DFT results

1. Mg₂GaSbN₄ in Pc: a learned potential, quasi-harmonic to first order, at constant pressure, without any electrons' part, on a structure that the potential relaxed and DFT didn't heat capacity at constant pressure at 300 K by a learned potential 142.4 J/(mol K)
2. NaNiSbO4 in Pmc21: a learned potential, quasi-harmonic to first order, at constant pressure, on a structure that the potential relaxed and DFT didn't heat capacity at constant pressure at 300 K by a learned potential 135.1 J/(mol K)
3. Hf₂ZrO₆ in P4₂/mnm: a learned potential, quasi-harmonic to first order, at constant pressure, on a structure that the potential relaxed and DFT didn't heat capacity at constant pressure at 300 K by a learned potential 172.8 J/(mol K)
4. Sc2GaS4 in C2/m: a learned potential, quasi-harmonic to first order, at constant pressure, without any electrons' part, on a structure that the potential relaxed and DFT didn't heat capacity at constant pressure at 300 K by a learned potential 156.8 J/(mol K)
5. Hf4TaN4 in I4/m: a learned potential, quasi-harmonic to first order, at constant pressure, without any electrons' part, on a structure that the potential relaxed and DFT didn't heat capacity at constant pressure at 300 K by a learned potential 180.0 J/(mol K)
6. zincochromite (ZnCr₂O₄): a learned potential, quasi-harmonic to first order, at constant pressure, on a structure that the potential relaxed and DFT didn't heat capacity at constant pressure at 300 K by a learned potential 126.7 J/(mol K); vs observed: heat capacity = 143.36 J/(mol K) (298 K)
7. NbO in Pm-3m: a learned potential, quasi-harmonic to first order, at constant pressure, without any electrons' part, on a structure that the potential relaxed and DFT didn't heat capacity at constant pressure at 300 K by a learned potential 39.6 J/(mol K); vs observed: heat capacity = 9.86 cal/(mol K) (298 K)
8. MoPt₃Si₄ in Pnma: a learned potential, quasi-harmonic to first order, at constant pressure, without any electrons' part, on a structure that the potential relaxed and DFT didn't heat capacity at constant pressure at 300 K by a learned potential 178.4 J/(mol K)
9. Sr₂AuBi in Fm-3m: a learned potential, quasi-harmonic to first order, at constant pressure, on a structure that the potential relaxed and DFT didn't heat capacity at constant pressure at 300 K by a learned potential 101.2 J/(mol K)
10. PdAl2O4 in I-42d: a learned potential, quasi-harmonic to first order, at constant pressure, without any electrons' part, on a structure that the potential relaxed and DFT didn't heat capacity at constant pressure at 300 K by a learned potential 116.2 J/(mol K)
11. calcite-type AlBO3 in R-3c: a learned potential, quasi-harmonic to first order, at constant pressure, without any electrons' part, on a structure that the potential relaxed and DFT didn't heat capacity at constant pressure at 300 K by a learned potential 69.0 J/(mol K)
12. Mg(BF₄)F in C2/c: a learned potential, quasi-harmonic to first order, at constant pressure, without any electrons' part, on a structure that the potential relaxed and DFT didn't heat capacity at constant pressure at 300 K by a learned potential 123.9 J/(mol K)
13. LaTi₄S₈ in R-3m: a learned potential, quasi-harmonic to first order, at constant pressure, without any electrons' part, on a structure that the potential relaxed and DFT didn't heat capacity at constant pressure at 300 K by a learned potential 292 J/(mol K)
14. MoReSi₂ in P-6m2: a learned potential, quasi-harmonic to first order, at constant pressure, on a structure that the potential relaxed and DFT didn't heat capacity at constant pressure at 300 K by a learned potential 85.6 J/(mol K)
15. YHfZr₂N₄ in R3m: a learned potential, quasi-harmonic to first order, at constant pressure, without any electrons' part, on a structure that the potential relaxed and DFT didn't heat capacity at constant pressure at 300 K by a learned potential 159.2 J/(mol K)
16. OsAl in Pm-3m: a learned potential, quasi-harmonic to first order, at constant pressure, on a structure that the potential relaxed and DFT didn't heat capacity at constant pressure at 300 K by a learned potential 45.0 J/(mol K)
17. LaPdCu₂ in Pmma: a learned potential, quasi-harmonic to first order, at constant pressure, without any electrons' part, on a structure that the potential relaxed and DFT didn't heat capacity at constant pressure at 300 K by a learned potential 98.4 J/(mol K)
18. cubic antiperovskite La₃AlN: a learned potential, quasi-harmonic to first order, at constant pressure, without any electrons' part, on a structure that the potential relaxed and DFT didn't heat capacity at constant pressure at 300 K by a learned potential 118.0 J/(mol K)
19. Y₂GeS in I4₁/amd: a learned potential, quasi-harmonic to first order, at constant pressure, without any electrons' part, on a structure that the potential relaxed and DFT didn't heat capacity at constant pressure at 300 K by a learned potential 94.8 J/(mol K)
20. V₄GaSnC₂ in P-6m2: a learned potential, quasi-harmonic to first order, at constant pressure, without any electrons' part, on a structure that the potential relaxed and DFT didn't heat capacity at constant pressure at 300 K by a learned potential 160.8 J/(mol K)
21. Sc6MoO12 in R-3: a learned potential, quasi-harmonic to first order, at constant pressure, on a structure that the potential relaxed and DFT didn't heat capacity at constant pressure at 300 K by a learned potential 357 J/(mol K)
22. V₃Co₂SiO in Fd-3m: a learned potential, quasi-harmonic to first order, at constant pressure, without any electrons' part, on a structure that the potential relaxed and DFT didn't heat capacity at constant pressure at 300 K by a learned potential 151.9 J/(mol K)
23. MoBO3 in R-3c: a learned potential, quasi-harmonic to first order, at constant pressure, without any electrons' part, on a structure that the potential relaxed and DFT didn't heat capacity at constant pressure at 300 K by a learned potential 76.5 J/(mol K)
24. La₂MgNiO₆ in R-3: a learned potential, quasi-harmonic to first order, at constant pressure, without any electrons' part, on a structure that the potential relaxed and DFT didn't heat capacity at constant pressure at 300 K by a learned potential 195 J/(mol K)